Simulation summary

According to MN12-SX, Bi2Ca2SSr2 in I4/mmm, #139 has a calculated min. direct gap of 1.746 eV.